compound	symmetry	case	functional	remark	result
Fe4Si	#87	-	r2SCAN	-	magnetisation 2.01 T; spin polarisation at Fermi level -26 %
YBCO-124 (Ba2YCu4O8)	-	-	HSE06+D3	-	elastic constant C33 225 GPa; elastic constant C44 4.8 GPa; elastic constant C66 62.7 GPa
Zr3VPd4Pb4	#215	(110) facet	r2SCAN	-	surface energy 1.37 J/m²
L12 TiNi3	-	-	PET-OMat-S (machine-learned potential)	without LO-TO splitting	top optical phonon 271 cm⁻¹